* beta-Ga2O3 (C2/m), S on O's site: HSE06 hybrid DFT (remark: shallow levels aren't counted) lowest stable charge 0 e
* HfZrO4 (Pc), Sr on Hf's site next to Sr on Hf's site, an ordered alloy: HSE06 hybrid DFT (remark: Sr_Hf–Sr_Hf(-4) can rearrange into a lower defect; shallow levels aren't counted) lowest stable charge -4 e
* zinc-blende InP (F-43m), In vacancy: HSE06 hybrid DFT (remark: v_In can rearrange into a lower defect; shallow levels aren't counted) lowest stable charge -3 e
* zinc-blende ZnSe (F-43m), Cl on Se's site next to interstitial H: HSE06 hybrid DFT (remark: shallow levels aren't counted) lowest stable charge 0 e